Computed values

[rev-vdW-DF2] ordered GaTe0.25Se0.25S0.5 (P3m1, No. 156), 1/1 SL: volume = 25 A^3/atom
[GGA-PBEsol] LaLiCu2Ni2 (P-3m1), -1% biaxial strain in the (10-10) plane: volume = 15 A^3/atom